Simulation summary

According to r2SCAN, TaAu8 (space group I4/mmm) has a number of 5d electrons per tantalum atom in filled states of 4.0, a band center ε_5d − EF of occupied Ta states of -2.75 eV, a number of 5d electrons per gold atom in filled states of 9.7 and a band center ε_5d − EF of occupied Au states of -4.53 eV. According to r2SCAN, Sr2In7Sn (space group P-4m2) has a number of 5p electrons per tin atom in filled states of 2.7 and a band center ε_5p − EF of occupied Sn states of -3.23 eV. At the r2SCAN+rVV10 level, CaY2Sb2 (space group P4/mbm) shows a number of 4d electrons per yttrium atom in filled states of 2.2, a band center ε_4d − EF of occupied Y states of -2.17 eV, a number of 5s electrons per antimony atom in filled states of 1.6, a band center ε_5s − EF of occupied Sb states of -9.66 eV, a number of 5p electrons per antimony atom in filled states of 4.0 and a band center ε_5p − EF of occupied Sb states of -2.86 eV. At the r2SCAN level, KSnF3 (space group P-1) shows a number of 2p electrons per fluorine atom in filled states of 5.7 and a F 2p-band center vs. VBM (occupied states) of -3.85 eV. According to r2SCAN, TlSeO4 (space group R32) has a number of 6s electrons per thallium atom in filled states of 1.4, a Tl 6s-band center vs. VBM (occupied states) of -2.82 eV, a number of 6p electrons per thallium atom in filled states of 0.6, a Tl 6p-band center vs. VBM (occupied states) of -3.65 eV, a number of 4p electrons per selenium atom in filled states of 1.4 and a Se 4p-band center vs. VBM (occupied states) of -5.43 eV. According to r2SCAN, Ba2(CN2)F2 (space group P-3m1) has a number of 2p electrons per fluorine atom in filled states of 5.8 and a F 2p-band center vs. VBM (occupied states) of -3.71 eV. At the r2SCAN level, LaPtSnSi (space group P21/m) shows a number of 5d electrons per lanthanum atom in filled states of 2.2, a band center ε_5d − EF of occupied La states of -2.64 eV, a number of 4f electrons per lanthanum atom in filled states of 0.2, a band center ε_4f − EF of occupied La states of -1.82 eV, a number of 5d electrons per platinum atom in filled states of 8.9 and a band center ε_5d − EF of occupied Pt states of -4.35 eV. At the r2SCAN level, ScTiRu2 (space group P4/mmm) shows a number of 3d electrons per scandium atom in filled states of 1.8, a band center ε_3d − EF of occupied Sc states of -1.90 eV, a number of 3d electrons per titanium atom in filled states of 2.7, a band center ε_3d − EF of occupied Ti states of -2.15 eV, a number of 4d electrons per ruthenium atom in filled states of 7.5 and a band center ε_4d − EF of occupied Ru states of -2.10 eV.